First-principles data

Task: estimate the r2SCAN meta-GGA result for Au3Cu2Cs (P6/mmm).
Answer: conventional cell volume (6 atoms) 126.2 Å³ and volume per atom 21.04 Å³

Q: What does HSE06 hybrid DFT give for NbMgO3 (R3c)?
A: The conventional cell volume (hexagonal axes) is 332.7 Å³ and the number of atoms in the cell is 30.

Task: estimate the DFT-LDA result for GaIn3Sb4 (P-43m).
Answer: conventional cell volume 257.6 Å³ and number of atoms in the cell 8

Task: estimate the r²SCAN+rVV10 result for ZnMn2O4 (I41/amd).
Answer: conventional cell volume 297.9 Å³, number of formula units Z 4 and volume per atom 10.64 Å³

Q: What does HSE06 hybrid DFT give for platinum monoboride (PtB) (P4/nmm)?
A: The conventional cell volume (4 atoms) is 45.77 Å³.

Task: estimate the r²SCAN+U result for PbV2O10P2 (P21/c).
Answer: conventional cell volume 757.2 Å³ and number of atoms in the cell 60

Task: estimate the r2SCAN meta-GGA result for Al3MnTa2 (Cmcm).
Answer: conventional cell volume (24 atoms) 365.3 Å³

Q: What does PET-OMat-S (machine-learned potential) give for Cu2HfVO4 (P4/mmm)?
A: The conventional cell volume is 84.93 Å³, the number of formula units Z is 1 and the volume per atom is 10.62 Å³.

Q: What does PET-OMat-S (machine-learned potential) give for PdK2As2 (Cmcm)?
A: The conventional cell volume is 585.5 Å³ and the number of atoms in the cell is 20.

Q: What does PBE+D3(BJ) give for Bi4AsO4Br (C2/m)?
A: The conventional cell volume is 390.4 Å³ and the number of atoms in the cell is 20.

Task: estimate the HSE12 result for ZnPt4Cd3 (I4/mmm).
Answer: conventional cell volume 261.7 Å³, number of atoms in the cell 16 and volume per atom 16.36 Å³

Task: estimate the r²SCAN+U result for HfNiCuO4 (P1).
Answer: conventional cell volume (Z = 3) 231.2 Å³

Task: estimate the r2SCAN meta-GGA result for Al8Zn3La3 (Immm).
Answer: conventional cell volume 577.1 Å³ and number of formula units Z 2

Q: What does PET-MAD-S 1.6 (machine-learned potential) give for Cd2SSe (P3m1)?
A: The conventional cell volume is 108.1 Å³, the number of formula units Z is 1 and the volume per atom is 27.03 Å³.

Task: estimate the MACE-MPA-0 (machine-learned potential) result for Ni9FeMn2 (P-3m1).
Answer: conventional cell volume (12 atoms) 135.9 Å³

Task: estimate the revPBE+D3 result for NiTiSb (F-43m).
Answer: conventional cell volume (Z = 4) 198.7 Å³

Q: What does r2SCAN meta-GGA give for Cu3Co2 (R-3m)?
A: The conventional cell volume (hexagonal axes, 15 atoms) is 167.2 Å³.

Q: What does GGA-PBE give for NbTi2HfSi8 (Amm2)?
A: The conventional cell volume is 361.7 Å³ and the number of atoms in the cell is 24.

Task: estimate the GGA-PBEsol result for SnInZn2Ba (P4/nmm).
Answer: conventional cell volume 244.9 Å³, number of atoms in the cell 10 and volume per atom 24.49 Å³

Q: What does r²SCAN+rVV10 give for La2Ba2AsP (Imma)?
A: The conventional cell volume is 767.6 Å³ and the number of atoms in the cell is 24.

Q: What does PET-OMAD-S+D3(BJ) (machine-learned potential) give for Hg4BeS5 (I-4)?
A: The conventional cell volume (20 atoms) is 434.6 Å³.

Q: What does r²SCAN+rVV10 give for Ba2AgSbO6 (I4/m)?
A: The conventional cell volume (Z = 2) is 287.8 Å³.

Task: estimate the r2SCAN meta-GGA result for GaPd2Mg3Y3 (P-62m).
Answer: conventional cell volume 198.0 Å³ and number of formula units Z 1

Q: What does r²SCAN+rVV10 give for Pb2K2S3 (C2/c)?
A: The conventional cell volume is 880.3 Å³ and the number of formula units Z is 4.